DFT results

| Compound | Symmetry | Functional | Result |
|---|---|---|---|
| SrSO4 | P21/c, No. 14 | r²SCAN | Sr phonon band center 130 1/cm; S phonon band center 688 1/cm; O phonon band center 504 1/cm |
| Zr5Mn | Cmmm | r²SCAN | optical reflectivity R at 450 nm 59 %; optical reflectivity R at 550 nm 58 %; optical reflectivity R at 633 nm 58 %; optical reflectivity R at 650 nm 58 % |
| Pt12GaPbAl2 intermetallic | I4/mmm, No. 139 | mBEEF | electronic density of states near the Fermi level (within about 0.4 eV) 0.470 states/eV per atom; mixing enthalpy with respect to P4/mmm Pt6PbAl and P4/mmm Pt6GaAl 14.90 meV per atom |
| Sc2Mn2Ge2C | C2/m, No. 12 | r²SCAN | d ln M/d ln V 1.57; bulk modulus B 102 GPa |